CoKH3 (P6_3/mmc) by r²SCAN => atomic volume 12 A^3/atom
AgRa2F8 (Immm) by r²SCAN => atomic volume 16 A^3/atom